At the hybrid DFT (HSE06) level, NiEuSi2 (001) [Cmcm] (6.0 Å thick film) (remark: not the ground state) shows a D(E) averaged from about 0.2 eV below to about 0.2 eV above EF of 0.422 states/eV per atom, a spin polarisation in the vicinity of the Fermi level of -15.44 % and a maximum site-projected spin moment of 6.946 μB.
According to hybrid DFT (HSE06), a slab model of the (110) surface of ZnZrSc2 (ca. 9 Å thick, in the ordered crystal's own setting, outermost Sc sites occupied by Al) (remark: doubtful) has a D(E) averaged from about 0.2 eV below to about 0.2 eV above EF of 0.417 states/eV per atom.
According to DFT (r2SCAN), a slab model of the (10-10) surface of AlZn2PdY4 (≈7-Å-thick layer, film plane {211} in the underlying cubic frame, outermost Al exchanged for Ga) has a D(E) averaged from about 0.2 eV below to about 0.2 eV above EF of 0.789 states/eV per atom.
According to SOGGA, RuTl2Cl2Br4 [C2/m] has a D(E) averaged from about 0.2 eV below to about 0.2 eV above EF of 0.529 states/eV per atom, a spin polarisation in the vicinity of the Fermi level of -86.60 % and a maximum site-projected spin moment of 1.266 μB.
At the PBEsol+SOC level, ZnPd6Mo [P4/mmm] shows a D(E) averaged from about 0.2 eV below to about 0.2 eV above EF of 0.564 states/eV per atom.
According to PBEsol+SOC, InAg3AuNi [P-6m2] (with the lattice vectors of NiAuCu3In) has a D(E) averaged from about 0.2 eV below to about 0.2 eV above EF of 0.334 states/eV per atom.
According to DFT (r2SCAN), Zn4Si [I4/m] has a D(E) averaged from about 0.2 eV below to about 0.2 eV above EF of 0.277 states/eV per atom, a direction-averaged Drude plasma frequency of 10.15 eV, a basal-plane Drude plasma energy ħω_p of 10.05 eV, a ħω_p,c of 10.34 eV, a direction-averaged ρλ of 7.212 10⁻¹⁶ Ω m² and a basal-plane ρλ of 7.292 10⁻¹⁶ Ω m².
At the hybrid DFT (HSE06) level, Ga2Cu3Ni3 [Pmmm] (biaxially strained by -1.5% in the (010) plane) shows a D(E) averaged from about 0.2 eV below to about 0.2 eV above EF of 0.187 states/eV per atom.
According to DFT (LDA), W7Ti2 [P-3m1] (uniaxially strained by +3.6% along [1-100]) has a D(E) averaged from about 0.2 eV below to about 0.2 eV above EF of 0.662 states/eV per atom.
According to r2SCAN+rVV10, PtSnNbTe6 [R3] (remark: doubtful) has a D(E) averaged from about 0.2 eV below to about 0.2 eV above EF of 0.455 states/eV per atom.
According to rVV10, SnCuO2 [Imma] (remark: not the ground state) has a D(E) averaged from about 0.2 eV below to about 0.2 eV above EF of 0.370 states/eV per atom, a spin polarisation in the vicinity of the Fermi level of 14.39 % and a maximum site-projected spin moment of 0.422 μB.
At the DFT (r2SCAN) level, RhLa2As2 [P63/mmc] shows a D(E) averaged from about 0.2 eV below to about 0.2 eV above EF of 0.651 states/eV per atom.